First-principles data

[DFT-HSE06] SnSrS2(010) (space group P2_1/m), film 10.4 angstroms in thickness: surface ionization energy = 4.05 eV
[DFT-r2SCAN] InAcGe(010) (space group Cmcm): surface energy = 0.66 J/m2
[DFT-HSE06] Sn3AgAu3 (space group R-3): density of states within about 0.4 eV of the Fermi level = 0.308 states/eV per atom
[r2SCAN+rVV10] Pnma YF3(010) on F-43m AlSb(110): work of separation = 0.47 J/m², shortest distance across = 1.79 Å, interface dipole = -1.32 eV
[r2SCAN+U] Sr2CrTiO6 (space group C2/m): magnetic moment = 0.00 μB/atom
[r2SCAN shifted to the HSE06 gap+SOC] Pb3SrSe4 (space group I4/mmm): refractive index at 589 nm (across c) = 4.72, refractive index at 589 nm (along c) = 4.33
[DFT-r2SCAN] Ni4Pt7 (space group P-1): elastic constant (C45) = 16.1 GPa, elastic constant (C46) = 3.2 GPa, elastic constant (C56) = 8.1 GPa
[r2SCAN+rVV10 with HSE06 band edges] WO3(010) with a Ni(111) overlayer: electron barrier = -0.01 eV
[SevenNet-0 (machine-learned potential)] m-NbLaO4, uniaxial strain ∥ [001]: +1.6%, transverse dimensions constant (remark: doubtful): energy relative to the unstrained cell = 2.012 meV/atom, uniaxial stress, positive in tension = 2.739 GPa
[r2SCANh] Bi8Ir7O32B (space group P1) (remark: the magnetic order is undecided): magnetic moment = 0.04 μB/atom
[DFT-PBEsol] Cu3Pd (space group I4/mmm): density of states within about 0.4 eV of the Fermi level = 0.340 states/eV per atom
[DFT-r2SCAN] HfPtAu (space group P4/mmm): interband ε2 (0.5 eV) = 5.3, interband ε2 (0.75 eV) = 5.7, interband ε2 (1 eV) = 8.7, interband ε2 (1.25 eV) = 14, interband ε2 (1.5 eV) = 11, interband ε2 (2 eV) = 8.7
[DFT-r2SCAN] scheelite-type ScVO4 (space group I41/a): isochoric specific heat at 298 K = 0.680 J/(g K)
[DFT-r2SCAN] InAuLu (space group P-62m): electrons per atom (filled shells, In 5s) = 1.1, band centre from the Fermi level (filled shells, In 5s) = -6.24 eV, electrons per atom (filled shells, In 5p) = 2.5, band centre from the Fermi level (filled shells, In 5p) = -3.07 eV
[DFT-HSE06] C16H18Cu3N2O18P4 (space group P-1): theoretical band gap = 4.05 eV
[DFT-r2SCAN] CoSi contact on Si(110): interface energy = 1.64 J/m²
[r2SCAN+U] PuK2Br2Cl4 (space group C2/m): mean Bader charge (K) = 0.89 e, mean Bader charge (Pu) = 2.22 e, mean Bader charge (Br) = -0.64 e, mean Bader charge (Cl) = -0.68 e
[DFT-r2SCAN] Zn5Cu5Ni2 (space group C2/m): plasma frequency = 6.62 eV, rms Fermi velocity = 7.23 ×10⁵ m/s, resistivity times mean free path = 8.90 ×10⁻¹⁶ Ω m², lowest plasma frequency = 6.26 eV, highest plasma frequency = 7.18 eV, resistivity times mean free path along best axis = 8.17 ×10⁻¹⁶ Ω m²
[r2SCAN+U] Ni2SrF8 (space group C2): formation energy = -2.52 eV/atom
[DFT-r2SCAN] CuTmTe2 (space group R-3m): volume = 34.6 Å³/atom
[r2SCAN+rVV10] C16H24O6 (space group P-1): energy above hull = 135 meV/atom, cohesive energy = 4.64 eV/atom, density = 1.39 g/cm³
[r2SCAN+U] WFe2Ba3O9 (space group P6_3mc): shear modulus = 62 GPa, Young's modulus = 161 GPa
[mBEEF] KRbH2S2O6 (space group P1), uniaxial [001] strain of -1.5%: theoretical smallest direct gap = 5.654 eV
[DFT-r2SCAN] In7N2P3As2 (space group P1), O(P) center (site 1 of 3), 1 out of 6: lattice constant a = 4.000 Å, lattice constant b = 6.879 Å, lattice constant c = 11.94 Å, mean distance from the doped site to its 4 nearest neighbours = 2.261 Å, change in volume per atom = -2.702 %
[DFT-r2SCAN] Ga3ScO6 (space group P2_1/m): volume = 11.1 Å³/atom
[DFT-r2SCAN] Ga2SrP2 (space group P2/m): bulk over shear modulus = 1.36, longitudinal sound speed = 5.45 km/s, transverse sound speed = 3.33 km/s, mean sound speed = 3.67 km/s, Debye temperature = 388 K, minimum lattice thermal conductivity = 0.85 W/(m K)
[r2SCAN+rVV10] Np2KSe6 (space group Immm): spin polarisation of current = 100 %
[HSE06+SOC] BeGeAsP (space group Cc): undoped conductivity over relaxation time (900 K) = 0.0017 ×10¹⁸ per Ω m s
[MACE-MPA-0 (machine-learned potential)] Zr8Rh2FeNi (space group P4212), -2.25% biaxial strain in the (001) plane: volume = 19.1 Å³/atom
[DFT-r2SCAN] Nb3W (space group Fm-3m): interband ε2 (3 eV) = 21, interband ε2 (5 eV) = 24
[DFT-r2SCAN] GdNiGe2 (space group Cmcm): plasma frequency = 4.31 eV, rms Fermi velocity = 5.65 ×10⁵ m/s, resistivity times mean free path = 16.1 ×10⁻¹⁶ Ω m², lowest plasma frequency = 3.20 eV, highest plasma frequency = 4.83 eV, resistivity times mean free path along best axis = 13.2 ×10⁻¹⁶ Ω m²
[r2SCAN+rVV10] Fm-3m TiN(100) on I-4 ZnAl2Se4(100): shortest distance across = 2.87 Å, interface dipole = -1.29 eV